Calculated properties

- Na2Ca3Br6Cl2 in R-3m: r2SCAN+rVV10 shifted to the HSE06 gap long-wavelength limit of the optical refractive index n∞ 1.68, electronic contribution to the dielectric constant 2.83, n(589 nm) 1.71, long-wavelength Δn 0.002, refractive-index anisotropy at 589 nm 0.002, Abbe coefficient 37
- trigonal Al1 Cu4 Si1 Sr2 in P3̄m1, No. 164: r2SCAN ratio of absorption cross-section to particle volume for a small sphere suspended in water at wavelengths of 400 to 700 nm 32 μm²/μm³, ratio of absorption cross-section to particle volume for a small sphere suspended in water at wavelengths of 700 to 1350 nm 5.6 μm²/μm³
- orthorhombic Cu1 Mn2 N5 P2 in Cmc2₁, No. 36: r2SCAN+rVV10 mass per unit volume 4.87 g/cm^3, signed distance to the hull of all other phases (positive above) 8 meV atom⁻¹, cohesive energy 4.77 eV/atom
- hexagonal Ga1 Hf1 Ni2 in P6₃/mmc, No. 194: r2SCAN calculated electronic band gap 0.00 eV